## amorphous indium-silver-arsenic-selenium (17 at.% In, 5 at.% Ag, 21 at.% As and 57 at.% Se)
r2SCAN+rVV10 results
remark: a learned potential made the glass; this method failed its lab check; its conductivities tend to be low
Allen-Feldman thermal conductivity (100 K): 0.161 W/(m K)
Allen-Feldman thermal conductivity (150 K): 0.172 W/(m K)
Allen-Feldman thermal conductivity (200 K): 0.177 W/(m K)
Allen-Feldman thermal conductivity (250 K): 0.179 W/(m K)
Allen-Feldman thermal conductivity (400 K): 0.181 W/(m K)
Allen-Feldman thermal conductivity (500 K): 0.182 W/(m K)

## amorphous germanium-silicon-tellurium-selenium (27 at.% Ge, 5 at.% Si, 21 at.% Te and 47 at.% Se)
r2SCAN+rVV10 results
remark: a learned potential made the glass; this method failed its lab check; its conductivities tend to be low
Allen-Feldman thermal conductivity (600 K): 0.137 W/(m K)